{"compound": "tetragonal KBSiS₄", "space_group": "I4̄", "method": "r²SCAN", "unit-cell volume (14 atoms) [Å³]": 312.3}
{"compound": "rhombohedral InSbTe₃", "space_group": "R3m", "method": "r²SCAN+rVV10", "unit-cell volume (hexagonal axes) [Å³]": 526.4, "number of formula units Z": 3, "volume per atom [Å³]": 35.09}
{"compound": "monoclinic TiAl", "space_group": "P2₁/m", "method": "r²SCAN", "unit-cell volume (Z = 2) [Å³]": 64.07}
{"compound": "orthorhombic CTe₂", "space_group": "Ibam", "method": "r²SCAN+D3(BJ)", "unit-cell volume [Å³]": 413.0, "number of formula units Z": 4}